Compound	Symmetry	Theory	Unit cell volume (hexagonal axes, 24 atoms) [Å³]
Bi$_2$Ag$_3$RbCs$_2$	R-3m, rhombohedral	r²SCAN	918.0